Calculated properties

r2SCAN+rVV10 gives tetradymite (Bi2Te2S) (space group R-3m, #166) an energy above the hull (EAH) of 0.0 meV atom⁻¹, a cohesive energy (E_coh) of 2.98 eV atom⁻¹, a mass per unit volume of 7.34 g/cc and an E_form (SOC) of -0.252 eV atom⁻¹. In experiments on it, the density is 7.581 g/cm³ (tetradymite, natural mineral).